DFT results

Zr3B2 (No. 127) by DFT-r2SCAN → volume of the conventional unit cell (Z = 2) 151.8 Å³